Computed values

- SrCaHf2O6 (Imm2), electrons: r²SCAN+SOC thermopower at 600 K for a doping level of 1e+18 cm⁻³ -557 uV/K, thermopower at 600 K for a doping level of 1e+19 cm⁻³ -360 uV/K, thermopower at 600 K for a doping level of 1e+20 cm⁻³ -176 uV/K, thermopower at 600 K for a doping level of 1e+21 cm⁻³ -72 uV/K
- Ba₂SiTe₄ (P2₁/m, No. 11), n-type carriers: HSE06+SOC thermopower at 600 K for a doping level of 1e+18 cm⁻³ -592 uV/K, thermopower at 600 K for a doping level of 1e+19 cm⁻³ -395 uV/K, thermopower at 600 K for a doping level of 1e+20 cm⁻³ -202 uV/K, thermopower at 600 K for a doping level of 1e+21 cm⁻³ -52 uV/K
- Na3POS3 (Cmc21), electrons: r²SCAN+SOC thermopower at 600 K for a doping level of 1e+18 cm⁻³ -561 uV/K, thermopower at 600 K for a doping level of 1e+19 cm⁻³ -365 uV/K, thermopower at 600 K for a doping level of 1e+20 cm⁻³ -187 uV/K, thermopower at 600 K for a doping level of 1e+21 cm⁻³ -85 uV/K
- Mg2C3 (C2/m), holes: HSE06+SOC thermopower at 600 K for a doping level of 1e+18 cm⁻³ 706 uV/K, thermopower at 600 K for a doping level of 1e+19 cm⁻³ 508 uV/K, thermopower at 600 K for a doping level of 1e+20 cm⁻³ 316 uV/K, thermopower at 600 K for a doping level of 1e+21 cm⁻³ 169 uV/K
- RbY₂CuS₄ (Cmcm, No. 63), n-type carriers: r²SCAN+SOC thermopower at 600 K for a doping level of 1e+18 cm⁻³ -576 uV/K, thermopower at 600 K for a doping level of 1e+19 cm⁻³ -379 uV/K, thermopower at 600 K for a doping level of 1e+20 cm⁻³ -192 uV/K, thermopower at 600 K for a doping level of 1e+21 cm⁻³ -51 uV/K